With DFT (PBEsol), we obtain for Cs$_{3}$KBr$_{4}$ (space group Pm$\bar{3}$m) an average high-frequency dielectric constant of 2.635, a n$_{∞}$ (orientational average) of 1.623 and a double refraction (n$_{e}$ − n$_{o}$) of 0.000.
With r2SCAN+rVV10, we obtain for LaRuH4 (space group Cmcm) a mass per unit volume of 6.65 g/cc, a decomposition energy ΔE$_{d}$ (compound minus competing phases) of -17 meV/atom, an atomisation energy per atom of 3.93 eV per atom and a N(E$_{F}$) of 0.22 per eV per atom.
With r2SCAN+rVV10, we obtain for Ba$_{2}$AsCl (space group I4$_{1}$/amd) an enthalpy of formation of -2.03 eV per atom.
With DFT (r2SCAN), we obtain for Co8H (space group R-3m) a mass per unit volume of 8.80 g/cc, an atomisation energy per atom of 4.43 eV per atom and a N(E$_{F}$) of 0.56 per eV per atom.